We ran PBEsol on tetragonal Sn4CaTe5 [No. 87] (temperature: 300) and found that its κ_L along the c axis at 300 K from the phonon BTE with PBEsol is 2.88 W/m·K.

Measurements on CdTe (F-43m) find a thermal conductivity of 6.28 W/(m K). When cubic CdTe [No. 216] (temperature: 300) is calculated with PBEsol, the κ_L along the c axis at 300 K from the phonon BTE with PBEsol is 5.93 W/m·K.